Calculated properties

| Compound | Symmetry | System | Theory | Remark | Result |
|---|---|---|---|---|---|
| tetragonal TaV$_{2}$Ga | P4/mmm, tetragonal | - | DFT-r2SCAN | - | reflectance at a wavelength of 450 nm 50 %; reflectance at a wavelength of 550 nm 57 %; reflectance at a wavelength of 633 nm 54 %; reflectance at a wavelength of 650 nm 54 % |
| trigonal Al$_{6}$P$_{2}$AsSb$_{3}$ | P3m1, trigonal | (11$\bar{2}$0) biaxial strain, ε = +1.5% | PET-OMAD-S (machine-learned potential) | without LO-TO splitting | highest phonon wavenumber at q = 0 (without LO–TO splitting) 403 cm^-1 |
| Pr2Cd6O8(O2) | P-1 | - | DFT-r2SCAN | - | volume 14.2 Å³ per atom |
| orthorhombic Ce$_{2}$Pb$_{3}$Bi$_{3}$ | Pmmm, orthorhombic | - | r2SCAN+rVV10 | - | volume 29.8 Å³ per atom |
| tetragonal Pt$_{2}$RhSn | P4/mmm, tetragonal | - | DFT-r2SCAN | - | K$_{0}$ 225 GPa |
| orthorhombic ScNi$_{4}$Si | Cmmm, orthorhombic | - | DFT-r2SCAN | - | elastic stiffness constant C$_{44}$ 65.6 GPa; elastic stiffness constant C$_{55}$ 95.5 GPa; elastic stiffness constant C$_{66}$ 80.3 GPa |
| orthorhombic SrSbF$_{5}$ | Pbcm, orthorhombic | calculated at 300 K | DFT-r2SCAN | - | lattice thermal conductivity along the a axis within a single 100 nm grain 0.74 W/mK; phonon thermal conductivity in the b direction inside one 100 nm grain 0.80 W/mK; c-axis κ$_{ph}$ within one 100 nm crystallite 1.2 W/mK |
| hexagonal SrHg$_{4}$Cd | P$\bar{6}$, hexagonal | (21$\bar{3}$1) surface plane | DFT-r2SCAN | - | γ$_{surf}$ 0.48 J m-2 |
| orthorhombic Na$_{2}$ZnBr$_{4}$ | Pnma, orthorhombic | - | r2SCAN and r2SCAN+rVV10 | - | clamped-ion dielectric permittivity ε(∞) 2.86; ionic permittivity 2.09; refractive index 1.69; birefringence magnitude 0.036; sub-bandgap reflectance 0.066; electronic polarizability 18.3 Å³ per formula unit |
| Zr4ZnO2 | Cmcm | - | DFT-r2SCAN | - | Re(ε) at 633 nm -0.06; optical dielectric constant (imaginary part, 633 nm) 19 |
| orthorhombic V$_{2}$Rh$_{3}$Pt$_{3}$ | Pmmm, orthorhombic | - | DFT-r2SCAN | - | Curie transition temperature 357 K; mean-field estimate of the ordering temperature 435 K; Θ$_{CW}$ 435 K; width of the magnon spectrum 348 meV |
| triclinic Ta$_{3}$Ni$_{7}$ | P$\bar{1}$, triclinic | - | DFT-r2SCAN | - | mean atoms-in-molecules (AIM) charge on Ta 1.32 e; mean atoms-in-molecules (AIM) charge on Ni -0.56 e |
| rhombohedral ordered Cd$_{0.5}$Zn$_{0.5}$Se | R3m, rhombohedral | selenium on the zinc site (Se$_{Zn}$) | DD-RSH-CAM | - | double donor level (2+/+) above E$_{v}$ 0.18 eV; double donor level (2+/+) below E$_{c}$ 2.08 eV; donor level (+/0) above E$_{v}$ 0.58 eV; donor level (+/0) below E$_{c}$ 1.68 eV; acceptor level (0/-) above E$_{v}$ 1.84 eV; acceptor level (0/-) below E$_{c}$ 0.42 eV |
| orthorhombic ZnLuNO | Pmma, orthorhombic | - | DFT-PBEsol | - | isotropic aggregate V$_{S}$ 2.314 km s⁻¹; θ$_{D}$ from elastic constants 328.0 K |
| Dy3CuSiS7 | P63 | - | DFT-r2SCAN | signs depend on the cell's orientation | piezoelectric strain tensor component d$_{14}$ -1.9 pC/N; piezoelectric strain tensor component d$_{15}$ -7.1 pC/N; piezoelectric strain tensor component d$_{31}$ -11.6 pC/N; piezoelectric strain tensor component d$_{33}$ 29.7 pC/N |
| monoclinic NaEuO$_{2}$ | C2/c, monoclinic | - | DFT-r2SCAN | - | mean atoms-in-molecules (AIM) charge on Na 0.86 e; mean atoms-in-molecules (AIM) charge on Eu 1.97 e; mean atoms-in-molecules (AIM) charge on O -1.42 e |